With MS-PBEl, we obtain for Sc4BiSe3 in P2/c (remark: doubtful: it includes the strain energy of another functional's geometry) a formation energy of -1.35 eV atom⁻¹.